Computed values

compound; symmetry; theory; hull distance [meV/atom]; cohesive energy (E_coh) [eV/atom]; density of states at the Fermi level [per eV per atom]; bare electronic specific heat coefficient γ [mJ/(mol K²)]; crystallographic density D_x [g cm⁻³]; DFT+SOC formation energy [eV/atom]
Au6Zn5Sn; P2/m; r²SCAN; 81; 2.73; 0.25; 7.2; 13.52; -0.139